hexagonal TaSi₂(0001)/hexagonal Ti₅Si₃(0001) interface / r2SCAN+rVV10 / interface separation energy 3.86 J m-2 / shortest interatomic distance across the interface 2.46 Å / contact potential difference Φ(TaSi₂) − Φ(Ti₅Si₃) 1.46 eV
CTa₃V₃ (Fd3̄m) / r2SCAN meta-GGA / atomic volume 14.2 Å3/atom